alpha-Ti (space group P63/mmc); PBEsol+DMFT; max. long-lived d moment (PM state): 0.151 μ_B; highest instantaneous on-site magnetic moment of the d electrons: 1.676 μ_B; mass enhancement factor: 1.205
Ag4CdSi2S7 (space group Cc, monoclinic), N_S, site 4a at 0.24 0.18 0.85, in the growth that favours it most; r2SCAN with HSE06 band edges (remark: further charges may be stable); formation energy (charge -1, Fermi level at VBM): 2.61 eV
Si0.63Li0.25Na0.12O1.445 glass; r2SCAN+rVV10 (remark: a learned potential made the glass); mass density: 2.30 g/cm3
SbO2F (space group C2/c, monoclinic); r2SCAN; one-dimensional r.m.s. amplitude of vibration of antimony atoms at 298 K: 0.059 Å; one-dimensional r.m.s. amplitude of vibration of oxygen atoms at 298 K: 0.085 Å; one-dimensional r.m.s. amplitude of vibration of fluorine atoms at 298 K: 0.091 Å
CdZn6Te7 (space group R3m, rhombohedral); Stillinger-Weber (force field); lowest optical phonon frequency at Γ (imaginary shown as negative): 22.71 1/cm
InGaZnO4 (space group R3m, rhombohedral); LAK; calculated minimum direct band gap: 1.955 eV; vs experiment: InGaZnO4 (R-3m): band gap = 3.5 eV (single crystal)
Sc6Zn2CO (space group Fm-3m, cubic); r2SCAN; incompressibility: 104 GPa
FeGeOTe (space group Pbcm, orthorhombic); r2SCAN+rVV10; distance to the convex hull: 275 meV atom⁻¹; atomization energy per atom: 4.08 eV/atom; ρ: 6.14 g/cm3; formation enthalpy with spin-orbit coupling: -0.496 eV/atom
Nb2Al3 (space group Fdd2); r2SCAN; absorptive part of the interband relative permittivity at 3 eV: 16; absorptive part of the interband relative permittivity at 5 eV: 12
SrPtBi (space group P-6m2); r2SCAN+rVV10; unscreened free-carrier plasma energy ħω_p: 4.38 eV; minimum unscreened ħω_p over polarizations: 4.14 eV; lowest volume plasmon energy Ep: 11.19 eV; total solar absorptance of an opaque surface: 51 %; T_vis of a 10 nm film: 43 %; spectral width of the hyperbolic regime: 0.00 eV
ordered Cd0.5Zn0.5Te (space group R3m, rhombohedral), Cr_Zn; r2SCAN+rVV10 with HSE06 band edges (remark: further charges may be stable); E_ZPL (hole capture, initial charge -1): 1.17 eV; lattice reorganization energy λ (h⁺ capture, initial q = -1): 0.13 eV; luminescence peak if a centre of charge -1 captures a hole radiatively: 1.04 eV; spectral width of the emission at T = 300 K (h⁺ capture, initial q = -1): 0.19 eV
CaTaSbO6 (space group P-31c, trigonal); r2SCAN shifted to the HSE06 gap; ordinary-ray index of refraction at a wavelength of 589 nm: 1.99; index of refraction for c-polarized light (589 nm): 1.85
FeIr2Al3 (space group P4/mmm); HISS; mean density of states in a window of roughly ±0.2 eV centred on EF: 0.154 states/eV per atom; max. atomic spin moment ms: 0.070 μ_B
CaRhIn4 (space group Pmma); HSE06 with spin–orbit coupling; intrinsic thermopower at 300 K with a scattering rate proportional to the density of states: -11 μV/K; intrinsic thermopower at 600 K with a scattering rate proportional to the density of states: -20 μV/K; intrinsic thermopower at 900 K with a scattering rate proportional to the density of states: -25 μV/K
TlAlGeS3 (space group P21/m, monoclinic), v_Tl; HSE06; ε(−/0) − Ev: 0.01 eV; Ec − ε(−/0): 1.10 eV
LaCoAl (space group C2/m); r2SCAN; absorptive part of the interband relative permittivity at 3 eV: 18; absorptive part of the interband relative permittivity at 5 eV: 7.6